Sc2VAuN (P4/mmm)
functional: r2SCAN
reflectivity (450 nm): 45 %
reflectivity (550 nm): 47 %
reflectivity (633 nm): 50 %
reflectivity (650 nm): 51 %

CuCrHfS4 (Cm)
functional: r2SCAN
Cu RMS displacement per axis at 0 K: 0.053 Å
Cr RMS displacement per axis at 0 K: 0.043 Å
Hf RMS displacement per axis at 0 K: 0.035 Å
S RMS displacement per axis at 0 K: 0.048 Å

Zr4AlC3 (P63/mmc)
functional: revTPSS
cell volume per atom: 15.1 A^3/atom

Mo3Cu (Immm)
functional: PBEsol
lowest q = 0 optical phonon frequency ν_opt (minus sign if imaginary): 122.3 1/cm
electron-phonon coupling parameter: 0.673
electronic MFP λe (T = 300 K): 3.716 nm

ScPd2 (Pnma)
functional: r2SCAN
reflectance dip wavelength: 430 nm
reflectance at the dip minimum: 43 %

F-43m AlP(111)A on R-3m Ca2AsI(0001)
functional: r2SCAN+rVV10
work of interfacial separation: 0.70 J m-2
minimum distance across the interface d_min: 2.69 Å
interface dipole Δ: 0.31 eV

RuSeS (P213)
functional: r2SCAN
principal EFG component Vzz at the Ru site: -4.98 ×10²¹ V/m²
EFG asymmetry parameter η at the Ru site: 0.00
Ru quadrupolar coupling constant CQ (absolute value): 55.4 MHz
position of the highest-frequency peak in the ruthenium NQR spectrum: 16.6 MHz
principal EFG component Vzz at the Se site: 33.8 ×10²¹ V/m²
EFG asymmetry parameter η at the Se site: 0.00

ruarsite (RuAsS) (P21/c), at 600 K
functional: r2SCAN
κL,a: 16 W/(m K)
κL along b: 14 W/(m K)
lattice thermal conductivity along the c axis: 16 W/(m K)

HoPdTl (P-62m)
functional: r2SCAN
principal EFG component Vzz at the Tl site: -19.5 ×10²¹ V/m²
EFG asymmetry parameter η at the Tl site: 0.45

Hf3Mn (Immm)
functional: r2SCAN
interband contribution to ε2 at 3 eV: 20
interband contribution to ε2 at 5 eV: 10

CsK2LiCl4 (Cmmm)
functional: HSE06
highest phonon frequency at q = 0 for the cell used in the calculation: 220.3 1/cm

Ba4Pt3Ge12Si4P4 (P-43n)
functional: HSE06
computed Eg (direct): 0.71 eV

K3NaPa2Te6 (C2/m)
functional: r2SCAN+rVV10
Bader partial charge averaged over K sites: 0.79 e
Bader partial charge averaged over Na sites: 0.85 e
Bader partial charge averaged over Pa sites: 1.94 e
Bader partial charge averaged over Te sites: -1.19 e

RbMnBr3 (P63/mmc)
functional: HSE06
magnitude of the largest Mn magnetic moment within atomic spheres: 4.53 Bohr magnetons
experiment: ordered moment 3.6 μB (CsNiCl3 type, for Mn, extrapolated to 0 K, neutron diffraction)

YMgNi2Ga2 (P-3m1)
functional: r2SCAN
bulk elastic modulus: 100 GPa

K3CaCr2Cl9 (P-3m1)
functional: r2SCAN+U+rVV10
mean atoms-in-molecules (AIM) basin volume for K: 23.3 Å³
mean atoms-in-molecules (AIM) basin volume for Ca: 12.2 Å³
mean atoms-in-molecules (AIM) basin volume for Cr: 10.8 Å³
mean atoms-in-molecules (AIM) basin volume for Cl: 31.3 Å³